Computed values

## monoclinic CuMg$_4$O$_5$ [C2/m, #12], absolute temperature 300 K
r2SCAN results
lattice thermal conductivity within one 100 nm grain (a): 6.5 W/(m K)
lattice thermal conductivity within one 100 nm grain (b): 9.8 W/(m K)
lattice thermal conductivity within one 100 nm grain (c): 11 W/(m K)